{"formula": "hafnium oxide (HfO2)", "sg": "Pca21", "case": "Ti incorporated on the Hf sublattice complexed with Zr incorporated on the Hf sublattice", "xc": "HSE06", "binding energy (positive if they attract) (Fermi level at mid-gap) [eV]": 0.01, "binding energy (positive if they attract) (Fermi level at the conduction band's bottom) [eV]": -0.37, "binding energy (positive if they attract) (between neutral defects) [eV]": 0.01}
{"formula": "monoclinic ZrO2", "sg": "P21/c", "case": "Ca on Zr's site next to F on O's site", "xc": "r2SCAN", "remark": "the host may rearrange around Ca_Zr–F_O(+1); the host may rearrange around Ca_Zr(0)", "binding energy (positive if they attract) (Ca_Zr(0) + F_O(+1) → Ca_Zr–F_O(+1)) [eV]": 0.58}
{"formula": "ordered Hf0.5Zr0.5O2", "sg": "Pc", "case": "Ta incorporated on the Hf sublattice complexed with Y incorporated on the Zr sublattice, atomically ordered alloy", "xc": "HSE06", "remark": "some electrons of Ta_Hf–Y_Zr(-4) may be the host's own; some electrons of Ta_Hf(-3) may be the host's own", "binding energy (positive if they attract) (Ta_Hf(-3) + Y_Zr(-1) → Ta_Hf–Y_Zr(-4)) [eV]": -0.29}